First-principles data

## (11-20)-oriented ZnGaPS surface (No. 160), outermost layer ZnGaPS, subsurface ZnGaPS, from the bulk band edges
hybrid DFT (HSE06) results
conduction band minimum below the vacuum level: 3.26 eV

## (010)-oriented Sr2FeTaO6 surface (No. 14), 5.6 Å film
hybrid DFT (HSE06) results
remark: not the ground state
conduction band minimum below the vacuum level: 1.77 eV

## W2S2SeTe (No. 8), sheet, 2 layers
N12-SX results
remark: doubtful
conduction band minimum below the vacuum level: 4.87 eV

## (001)-oriented La5MgRe3O16 surface (No. 2), outermost layer a half layer of La, subsurface O, from the bulk band edges
DFT (r2SCAN) results
conduction band minimum below the vacuum level: 3.68 eV

## (100)-oriented CsIO3 surface (No. 31), 13.1 Å film
DFT-PBEsol results
conduction band minimum below the vacuum level: 3.16 eV

## (011)-oriented CsAuTe surface (No. 51), outermost layer Te, subsurface Cs, from the bulk band edges
hybrid DFT (HSE06) results
conduction band minimum below the vacuum level: 2.65 eV

## (110)-oriented CuAlSeS surface (No. 24), outermost layer CuAlSe2, subsurface CuAlS2, from the bulk band edges
DFT (r2SCAN) results
conduction band minimum below the vacuum level: 3.67 eV

## (100)-oriented BaSrNb4O12 surface (No. 123), outermost layer a half layer of O, subsurface SrNb2O2, from the bulk band edges
DFT (r2SCAN) results
conduction band minimum below the vacuum level: 5.47 eV

## (10-10)-oriented NiSnTeO6 surface (No. 163), outermost layer NiO2 (out of NiTeO4), subsurface TeO2 (out of NiTeO4) and Sn2O4, from the bulk band edges
r2SCAN+U results
conduction band minimum below the vacuum level: 6.17 eV

## (001)-oriented β-GeSe2 surface (No. 14), outermost layer 3 Se, subsurface 2 Se, from the bulk band edges
hybrid DFT (HSE06) results
conduction band minimum below the vacuum level: 3.86 eV

## (100)-oriented Rb2MoS4 surface (No. 62), outermost layer RbS2, subsurface S, a half layer of Mo and Rb, from the bulk band edges
hybrid DFT (HSE06) results
conduction band minimum below the vacuum level: 3.90 eV

## (100)-oriented PbTi3O7 surface (No. 11), outermost layer a half layer of Pb, subsurface O, from the bulk band edges
DFT (r2SCAN) results
conduction band minimum below the vacuum level: 3.20 eV

## InCrS3, sheet
r2SCAN+rVV10 results
conduction band minimum below the vacuum level: 4.99 eV

## (001)-oriented BaPr2MnS5 surface (No. 140), outermost layer a half layer of S, subsurface Pr2S, from the bulk band edges
DFT (r2SCAN) results
remark: 4f levels left out
conduction band minimum below the vacuum level: 4.67 eV

## (100)-oriented Hg2ZnSTe2 surface (No. 119), 10.9 Å film
hybrid DFT (HSE06) results
conduction band minimum below the vacuum level: 4.21 eV

## CrOCl, sheet, -0.5% uniaxial strain in its plane, at right angles to a shortest lattice vector
DFT-PBEsol results
conduction band minimum below the vacuum level: 4.89 eV

## (10-12)-oriented CdZnSeS surface (No. 156), outermost layer a half layer of Cd, subsurface S, from the bulk band edges
DFT (r2SCAN) results
conduction band minimum below the vacuum level: 4.69 eV

## (011)-oriented AgGaTeSe surface (No. 24), outermost layer Ag, subsurface Te, from the bulk band edges
hybrid DFT (HSE06) results
conduction band minimum below the vacuum level: 4.20 eV

## TaRuAs (F-43m), (100) surface, ending in half a plane of Ru over TaAs, from the bulk band edges
hybrid DFT (HSE06) results
conduction band minimum below the vacuum level: 3.15 eV

## KAlSiO4 (P31c), (11-20) surface, ending in O over O and KAlSiO, from the bulk band edges
DFT (r2SCAN) results
conduction band minimum below the vacuum level: 2.32 eV

## (010)-oriented BaTi2O5 surface (No. 12), outermost layer BaTi2O5, subsurface BaTi2O5, from the bulk band edges
DFT (r2SCAN) results
conduction band minimum below the vacuum level: 3.11 eV

## (101)-oriented tetragonal WO3 surface (No. 129), outermost layer a half layer of O, subsurface O, from the bulk band edges
hybrid DFT (HSE06) results
conduction band minimum below the vacuum level: 7.76 eV
measured: WO3 (P21/c): surface electron affinity = 6.4 eV

## (010)-oriented BaPbHgO2Br2 surface (No. 8), 4.1 Å film
DFT-PBEsol results
conduction band minimum below the vacuum level: 2.81 eV

## Ba2ZnAs2 (Ibam), (011) surface, ending in As over Ba, from the bulk band edges
r2SCAN+rVV10 results
conduction band minimum below the vacuum level: 2.75 eV